First-principles data

According to r2SCAN, Er2Mo2C3 (space group C2/m, no. 12) has an erbium 5d density of states at the Fermi energy per eV per erbium atom of 0.33, a molybdenum 4d density of states at the Fermi energy per eV per molybdenum atom of 0.64 and a carbon 2p density of states at the Fermi energy per eV per carbon atom of 0.12.